{"formula": "ZrTi3N4", "sg": "Pm-3m, no. 221", "xc": "r2SCAN meta-GGA", "phonon-limited resistivity at room temperature along the most conductive direction (r2SCAN, with any spin-orbit correction) [micro-ohm cm]": 22.44}
{"formula": "La2InGe2", "sg": "P4/mbm, no. 127", "xc": "r2SCAN meta-GGA", "phonon-limited resistivity at room temperature along the most conductive direction (r2SCAN, with any spin-orbit correction) [micro-ohm cm]": 37.92}
{"formula": "Ti3RhC2", "sg": "P63/mmc, no. 194", "xc": "r2SCAN meta-GGA", "phonon-limited resistivity at room temperature along the most conductive direction (r2SCAN, with any spin-orbit correction) [micro-ohm cm]": 14.19}